{"compound": "In4PdPt7", "space_group": "P-1, no. 2", "method": "vdW-DF-cx", "calculated band gap Eg [eV]": 0.00}
{"compound": "NaCl-type TeYb", "system": "structure relaxed with r2SCAN+rVV10", "method": "HSE06", "calculated band gap Eg [eV]": 0.95, "experiment": "band gap = 1.8 eV (rock salt)"}
{"compound": "BaCeGeO5", "space_group": "C2/c", "method": "HSE06", "calculated band gap Eg [eV]": 4.20}
{"compound": "Ba4BiSbTe", "space_group": "I212121, no. 24", "method": "optB86b-vdW", "calculated band gap Eg [eV]": 0.94}
{"compound": "In3AlN4", "space_group": "Cm", "method": "GW (G0W0 from r2SCAN)", "calculated band gap Eg [eV]": 1.46}
{"compound": "AsLaPdRhSb", "system": "film, in (100) orientation,, thickness ≈ 9 Å, indices referred to the ordered cell", "method": "HSE06", "calculated band gap Eg [eV]": 0.00}
{"compound": "O9Os3Y", "space_group": "P21/m, no. 11", "method": "HSE06", "calculated band gap Eg [eV]": 1.41}
{"compound": "CuRhGeS4", "space_group": "Imma", "method": "HSE06", "calculated band gap Eg [eV]": 1.22}
{"compound": "AgBiYb", "space_group": "P63mc, no. 186", "method": "HSE06", "calculated band gap Eg [eV]": 0.00}
{"compound": "Na2CaMgF6", "space_group": "P21/c", "method": "HSE06", "calculated band gap Eg [eV]": 9.07}
{"compound": "B5In2Sb7", "space_group": "R3m, no. 160", "method": "HSE06", "calculated band gap Eg [eV]": 0.00}
{"compound": "calcite-type CCdO3", "method": "HSE06", "calculated band gap Eg [eV]": 4.74}
{"compound": "Br6GeSr", "space_group": "Fm-3m, no. 225", "method": "HSE06", "calculated band gap Eg [eV]": 1.35}
{"compound": "ordered LuTa0.5Nb0.5O4", "space_group": "P2, no. 3", "method": "HSE06@PBE", "calculated band gap Eg [eV]": 5.64}
{"compound": "Ni2MnGa", "space_group": "I4/mmm", "system": "at 10 GPa", "method": "PBEsol", "calculated band gap Eg [eV]": 0.00, "experiment": "Ni2MnGa (phase not stated) at ambient pressure: band gap = 0 eV (metallic, no gap)"}
{"compound": "L12 AlFe3", "method": "revTPSS", "calculated band gap Eg [eV]": 0.00, "experiment": "AlFe3 (Fm-3m): band gap = 0 eV (metallic, no gap)"}